With r²SCAN+rVV10, we obtain for monoclinic MnSn5Se6 (#12) an electron effective mass of 0.21 electron masses. With r²SCAN+rVV10, we obtain for a film of TiN(100) on Pm(0001) a work of separation of 2.07 J/m², a shortest distance across of 2.41 Å and a contact potential of -0.48 eV. With r2SCAN, we obtain for hexagonal Tm5Pt3 (#193) a colour CIELAB (L*) of 80, a colour CIELAB (a*) of 1, a colour CIELAB (b*) of 3 and a colour CIELAB (C*) of 3. With r2SCAN, we obtain for Ba2La3Sn4 (P21/c) a magnetisation of 0.033 T and a spin polarisation at Fermi level of 34 %. With HSE06, we obtain for monoclinic TlTaO4 (#13) a computed band gap of 3.6 eV. With r²SCAN+rVV10 shifted to the HSE06 gap, we obtain for monoclinic C12H12Cu2O4S4 (#14) an onset of direct absorption at 1 per μm of 2.96 eV, a computed onset above band gap of 0.09 eV, an onset of direct absorption at 10 per μm of 3.80 eV, a direct absorption at 589 nm of 0.00 per μm and an efficiency of an ideal solar cell 0.5 μm thick by direct absorption of 3.8 %. With r²SCAN+rVV10, we obtain for amorphous Sn50In30Ge20 oxide (remark: a learned potential made the glass) a mean Born charge (Ge) of 3.58 e, a mean Born charge (In) of 3.40 e, a mean Born charge (O) of -2.03 e and a mean Born charge (Sn) of 4.07 e. Calculations on LuAu4 (I4/mmm) with r2SCAN yield a bulk modulus of 124 GPa.